Calculated properties

Hf3AlC2 MAX phase by MACE-MPA-0 (machine-learned potential) -> cell volume (Z = 2) 183.3 Å³, volume per atom 15.28 Å³
rhombohedral ZnBi2SiO6 (R3, no. 146) by MACE-MPA-0 (machine-learned potential) -> cell volume (hexagonal axes, 30 atoms) 359.6 Å³
trigonal ZnNbF6 (P312, no. 149) by MACE-MPA-0 (machine-learned potential) -> cell volume 113.2 Å³, number of formula units Z 1
cubic OsIr7 (Fm-3m, no. 225) by optB86b-vdW -> cell volume (32 atoms) 459.1 Å³
Zn6SnO8 (Fm-3m) by MS1 -> cell volume (60 atoms) 654.1 Å³
FeAg2Cu (P4/mmm) by r2SCAN+rVV10 -> cell volume (4 atoms) 57.93 Å³
cubic Li2PtAl (F-43m, no. 216) by DFT-PBE -> cell volume (16 atoms) 221.6 Å³, volume per atom 13.85 Å³
monoclinic HoTmO2(OH)2 (Pm, no. 6) by DFT-r2SCAN -> cell volume 84.56 Å³, number of atoms in the cell 8